| compound | space group | theory | result |
|---|---|---|---|
| BaAg8In4 | I4/mmm | r2SCAN meta-GGA | minimum Ag–Ag interatomic distance 2.86 angstrom; first-neighbor distance r(Ag–In) 2.86 angstrom; first-neighbor distance r(Ba–Ag) 3.49 angstrom |
| Cu2S2O7 | C2/c | r2SCAN meta-GGA | first-neighbor distance r(S–O) 1.43 angstrom; first-neighbor distance r(Cu–O) 1.87 angstrom |
| Tl3Mn2Br3Cl4 | Immm | r²SCAN+U+rVV10 | first-neighbor distance r(Mn–Cl) 2.45 angstrom; first-neighbor distance r(Mn–Br) 2.65 angstrom; first-neighbor distance r(Tl–Cl) 3.11 angstrom; first-neighbor distance r(Tl–Br) 3.36 angstrom |
| Mo2Rh4Pt3 | C2/m | r2SCAN meta-GGA | first-neighbor distance r(Mo–Rh) 2.65 angstrom; first-neighbor distance r(Rh–Pt) 2.67 angstrom; first-neighbor distance r(Mo–Pt) 2.70 angstrom |
| KLi2PS4 | I-42m | r2SCAN meta-GGA | first-neighbor distance r(P–S) 2.05 angstrom; first-neighbor distance r(Li–S) 2.53 angstrom; first-neighbor distance r(K–S) 3.14 angstrom |
| PbSb2Po4 | R-3m | r²SCAN+rVV10 | first-neighbor distance r(Sb–Po) 3.10 angstrom; first-neighbor distance r(Pb–Po) 3.28 angstrom |
| KAlMo2O8 | P-3m1 | r2SCAN meta-GGA | first-neighbor distance r(Mo–O) 1.72 angstrom; first-neighbor distance r(Al–O) 1.89 angstrom; first-neighbor distance r(K–O) 2.84 angstrom |
| MnPd8Ge2 | C2/m | r2SCAN meta-GGA | first-neighbor distance r(Pd–Ge) 2.41 angstrom; first-neighbor distance r(Mn–Pd) 2.63 angstrom |